Calculations on LaNiAgGe2 in I-4m2 with DFT-r2SCAN yield an interband ε2 (3 eV) of 10 and an interband ε2 (5 eV) of 9.3.
Calculations on SnSi₈C in R3m, #160 with DFT-HSE06 yield a theoretical band gap of 0.00 eV.
With DFT-r2SCAN, we obtain for TiLuO₃Br in C2/m, #12 an energy above hull of 0.0 meV/atom, a cohesive energy of 6.39 eV/atom and a density of 6.39 g/cm³.
Calculations on FeLa₂GeO₆ in P1̄, #2 with r2SCAN+U yield a mean Bader charge (La) of 2.15 e, a mean Bader charge (Fe) of 1.46 e, a mean Bader charge (Ge) of 2.51 e and a mean Bader charge (O) of -1.38 e.